formula & space group & system & method & average Mössbauer isomer shift (IS) referenced to ruthenium metal [mm/s] \\
\hline
La$_8$Ru$_3$Ir & Cm & 99Ru nuclear gamma resonance (NGR) spectrum & r2SCAN & 0.13 \\